Calculated properties

crystal, symmetry, system, method, remark, result
lead sesquioxide (Pb2O3), P2_1/c, -, r²SCAN, -, minimum optical phonon frequency ω_min at the Γ point (imaginary modes negative) 40.65 1/cm; direction-averaged optical dielectric constant 6.519; direction-averaged n(0) 2.553
K2FeNp3O12, C2/m, -, r²SCAN, -, electron DOS mass m_de 26 m₀; electron effective density of states (Nc) at room temperature 3.4e+21 per cm³; energy difference from the first conduction band to the next with the same spin 0.48 eV; energy of the opposite-spin conduction band minimum above the CBM 0.05 eV; valence-band density-of-states effective mass 20 m₀; effective DOS N_v (T = 300 K) 2.2e+21 per cm³
C9H8N4, P4_2/n, -, r2SCAN+rVV10, -, electron DOS mass m_de 3.2 m₀; electron effective density of states (Nc) at room temperature 1.4e+20 per cm³; energy difference between the first and second conduction bands 0.00 eV; effective mass of a hole (m*_h) 11 m₀; valence-band density-of-states effective mass 18 m₀; effective DOS N_v (T = 300 K) 1.9e+21 per cm³
ReTc2Se4, P1, -, r²SCAN, -, average volume per atom 21 A^3/atom
La2CrCu3P4, P-4m2, -, MACE-MPA-0 (machine-learned potential), -, C44 50.34 GPa; polycrystalline Poisson's ratio ν (Hill average) 0.312; longitudinal sound speed in the polycrystalline material 4.443 km/s; transverse acoustic velocity v_T in polycrystalline form 2.320 km/s; θ_D^el 300.1 K
AlCrWO6, P-31c, -, r2SCAN+U, -, formation energy relative to the convex hull 91 meV atom⁻¹; mass density 6.66 g/cm^3
MnSiB, P2_1/m, -, r²SCAN, -, density of states at the Fermi level 0.10 per eV per atom
Ag4SiSe4, Cm, -, r²SCAN, -, bulk-to-shear modulus ratio 3.32; longitudinal speed of sound 3.14 km/s; speed of sound (transverse waves) 1.46 km/s; average speed of sound 1.64 km/s; characteristic Debye temperature Θ 172 K; minimum lattice thermal conductivity 0.42 W/mK
LaHf2N3, P-3m1, -, r²SCAN, -, imaginary part of the interband dielectric function at 0.5 eV 81; imaginary part of the interband dielectric function at 0.75 eV 46; imaginary part of the interband dielectric function at 1 eV 21; imaginary part of the interband dielectric function at 1.25 eV 15; imaginary part of the interband dielectric function at 1.5 eV 12; imaginary part of the interband dielectric function at 2 eV 3.3
Hf4FeIr3, I4/mmm, "neutral vacancy on the Fe sublattice (V_Fe), Fe-rich conditions", r²SCAN, -, defect formation energy without geometry optimisation 0.44 eV; total magnetic moment change ΔM -2.3 Bohr magnetons
barium selenate (BaSeO4), P2_1/c, -, r²SCAN, -, formation energy relative to the convex hull 6 meV atom⁻¹; E_coh per atom 4.52 eV atom⁻¹; mass density 4.68 g/cm^3
Mg5Ir, C2/m, -, r²SCAN, -, shear modulus 33.7 GPa; Young's modulus E 82.9 GPa; Poisson ratio 0.23; mass density 4.49 g/cm^3; K 48.1 GPa; elastic anisotropy (universal index) 4.0
Na2PaCl6, P4_2/mnm, -, r2SCAN+rVV10, -, effective mass of conduction electrons within the a–b plane 21 m₀
Y2MgCoC, P4/mmm, -, r²SCAN, -, density of states at the Fermi level 0.55 per eV per atom
tin(II) telluride (SnTe), R-3m, under biaxial strain of +1.5% in the (0001) plane, rVV10, without LO-TO splitting, top zone-centre optical mode 150 1/cm
Sr2Pd8P, Amm2, -, r²SCAN, -, ρ × λ (worst axis) 50.0 ×10⁻¹⁶ Ω m²